Eu3HgO (space group Pm-3m)
functional: r2SCAN+rVV10
energy above the hull (EAH): 11 meV atom⁻¹
E_coh per atom: 3.66 eV/atom
DOS at E_F: 1.26 per eV per atom
unrenormalised electronic heat capacity coefficient: 14.85 mJ/(mol K²)
density: 9.12 g/cm3
formation energy E_f calculated with spin–orbit coupling (SOC): -1.539 eV/atom

YZn2Ge2 (space group Cmcm)
functional: DFT-r2SCAN
energy above the hull (EAH): 82 meV atom⁻¹
E_coh per atom: 3.37 eV/atom
DOS at E_F: 0.26 per eV per atom
unrenormalised electronic heat capacity coefficient: 3.10 mJ/(mol K²)
density: 6.60 g/cm3

La3UO6Cl3 (space group P6_3/m)
functional: DFT-r2SCAN
vibrational entropy at 50 K: 35 J/(mol K)
vibrational entropy at 100 K: 112 J/(mol K)
vibrational entropy at 200 K: 251 J/(mol K)
vibrational entropy at 298 K: 356 J/(mol K)
vibrational entropy at 600 K: 564 J/(mol K)
vibrational entropy at 1000 K: 725 J/(mol K)

Ba2ScTiO6 (space group Fm-3m)
functional: PET-OMAD-S (machine-learned potential)
lowest zone-center optical phonon frequency (negative if imaginary): 114.7 cm-1
average linear CTE at room temperature: 9.110 ppm/°C
overall Grueneisen parameter (T = 300 K): 1.494
heat capacity at constant pressure (300 K): 214.9 J/(mol K)
entropy at 298.15 K: 240.1 J/(mol K)

ordered Co2Ge0.5Si0.5 (space group P4/mmm), in the Pt4GeSi lattice
functional: PBEsol+DMFT
Sommerfeld constant: 36.42 mJ/(mol K²)

Ba2Co2P2N (space group C2/m)
functional: DFT-r2SCAN
energy above the hull (EAH): 109 meV atom⁻¹
E_coh per atom: 4.37 eV/atom
DOS at E_F: 0.20 per eV per atom
unrenormalised electronic heat capacity coefficient: 3.22 mJ/(mol K²)
density: 5.73 g/cm3

Ti2NiPd9 (space group P4/mmm)
functional: DFT-r2SCAN
energy above the hull (EAH): 29 meV atom⁻¹
E_coh per atom: 4.69 eV/atom
DOS at E_F: 0.54 per eV per atom
unrenormalised electronic heat capacity coefficient: 15.4 mJ/(mol K²)
density: 10.54 g/cm3

Y3Fe7B2 (space group P6_3/mmc)
functional: DFT-r2SCAN
energy above the hull (EAH): 51 meV atom⁻¹
E_coh per atom: 4.91 eV/atom
DOS at E_F: 0.42 per eV per atom
unrenormalised electronic heat capacity coefficient: 11.8 mJ/(mol K²)
density: 6.67 g/cm3

ZrCr6Ge6 (space group Amm2)
functional: DFT-r2SCAN
energy above the hull (EAH): 6 meV atom⁻¹
E_coh per atom: 3.98 eV/atom
DOS at E_F: 0.50 per eV per atom
unrenormalised electronic heat capacity coefficient: 15.3 mJ/(mol K²)
density: 7.09 g/cm3

Hg3SeS2 (space group Cmc2_1)
functional: r2SCAN+rVV10
energy above the hull (EAH): 40 meV atom⁻¹
E_coh per atom: 2.05 eV/atom
DOS at E_F: 0.004 per eV per atom
unrenormalised electronic heat capacity coefficient: 0.054 mJ/(mol K²)
density: 7.72 g/cm3
formation energy E_f calculated with spin–orbit coupling (SOC): -0.218 eV/atom

ZrTi2Si2 (space group P4/mbm), ε_[001] = -3%, uniaxial
functional: PBEsol+DMFT
Sommerfeld constant: 9.540 mJ/(mol K²)

Ba2Au4InSi3 (space group P-4m2)
functional: DFT-r2SCAN
energy above the hull (EAH): 61 meV atom⁻¹
E_coh per atom: 3.92 eV/atom
DOS at E_F: 0.42 per eV per atom
unrenormalised electronic heat capacity coefficient: 10.0 mJ/(mol K²)
density: 9.34 g/cm3
formation energy E_f calculated with spin–orbit coupling (SOC): -0.521 eV/atom

(001)-oriented NiPS surface (space group P2_1/c), slab thickness = 10.9 Å
functional: PBEsol+DMFT
Sommerfeld constant: 4.770 mJ/(mol K²)

Ni5Cu7 (space group C2/m)
functional: DFT-r2SCAN
energy above the hull (EAH): 48 meV atom⁻¹
E_coh per atom: 4.16 eV/atom
DOS at E_F: 0.70 per eV per atom
unrenormalised electronic heat capacity coefficient: 19.7 mJ/(mol K²)
density: 9.31 g/cm3

A15 V3Au
functional: PBEsol+DMFT
Sommerfeld constant: 36.396 mJ/(mol K²)

Ti4ZnSnC2 (space group P-6m2)
functional: DFT-r2SCAN
energy above the hull (EAH): 35 meV atom⁻¹
E_coh per atom: 5.55 eV/atom
DOS at E_F: 0.32 per eV per atom
unrenormalised electronic heat capacity coefficient: 6.08 mJ/(mol K²)
density: 5.80 g/cm3
formation energy E_f calculated with spin–orbit coupling (SOC): -0.710 eV/atom

Hf4CuSi4 (space group C2/m)
functional: DFT-r2SCAN
energy above the hull (EAH): 0.0 meV atom⁻¹
E_coh per atom: 6.13 eV/atom
DOS at E_F: 0.32 per eV per atom
unrenormalised electronic heat capacity coefficient: 6.84 mJ/(mol K²)
density: 10.07 g/cm3
formation energy E_f calculated with spin–orbit coupling (SOC): -0.795 eV/atom

Pd12AlSb3 (space group P4/mmm)
functional: DFT-r2SCAN
energy above the hull (EAH): 48 meV atom⁻¹
E_coh per atom: 4.21 eV/atom
DOS at E_F: 0.47 per eV per atom
unrenormalised electronic heat capacity coefficient: 17.6 mJ/(mol K²)
density: 10.96 g/cm3
formation energy E_f calculated with spin–orbit coupling (SOC): -0.428 eV/atom

Y9In3N2 (space group P-3m1)
functional: DFT-r2SCAN
C_V at 50 K: 132 J/(mol K)
C_V at 100 K: 241 J/(mol K)
C_V at 200 K: 308 J/(mol K)
C_V at 298 K: 329 J/(mol K)
C_V at 600 K: 344 J/(mol K)
C_V at 1000 K: 347 J/(mol K)

Fe2Mn (space group C2/m), ε_[010] = +1.5%, uniaxial
functional: PBEsol+DMFT
Sommerfeld constant: 26.229 mJ/(mol K²)

scandium monogermanide (ScGe) (space group Pnma)
functional: DFT-r2SCAN
energy above the hull (EAH): 13 meV atom⁻¹
E_coh per atom: 4.84 eV/atom
DOS at E_F: 0.42 per eV per atom
unrenormalised electronic heat capacity coefficient: 1.96 mJ/(mol K²)
density: 5.13 g/cm3

Eu2SI (space group R-3m)
functional: r2SCAN+rVV10
energy above the hull (EAH): 16 meV atom⁻¹
E_coh per atom: 4.28 eV/atom
DOS at E_F: 0.33 per eV per atom
unrenormalised electronic heat capacity coefficient: 3.16 mJ/(mol K²)
density: 6.61 g/cm3
formation energy E_f calculated with spin–orbit coupling (SOC): -1.941 eV/atom

amorphous (ZrO2)0.556(TiO2)0.333(Bi2O3)0.111
functional: r2SCAN+rVV10
remark: a learned potential made the glass
vibrational entropy at room temperature: 2.41 k_B per atom
E_ZPE: 66.7 meV atom⁻¹

Ni4LiCu (space group P2/m)
functional: PBEsol+DMFT
Sommerfeld constant: 69.42 mJ/(mol K²)